First-principles data

titanium palladium platinum germanide (Ti₄PdPt₃Ge₄) (P4̄3m, No. 215); rev-vdW-DF2; mixing energy relative to TiPtGe and TiPdGe in the F4̄3m structure 0.823 meV per atom